Calculated properties

r²SCAN predicts that ZrAs2 in Pnnm has an E_f of -0.91 eV atom⁻¹.
r2SCAN+rVV10 predicts that Tl4ScPu3S8 in R-3m has a magnitude of m_s(Pu) with SOC of 4.51 μ_B.
r²SCAN gives Nb4MoMn in P4/mmm an interband ε_2 at 0.5 eV of 71, an interband ε_2 at 0.75 eV of 41, an interband ε_2 at 1 eV of 39, an interband ε_2 at 1.25 eV of 43, an interband ε_2 at 1.5 eV of 36 and an interband ε_2 at 2 eV of 33.
r²SCAN gives Er3O2F5 in Pnma (remark: 4f levels left out) an energy above the ground-state hull of 0.0 meV atom⁻¹ and a density of 8.40 g cm⁻³.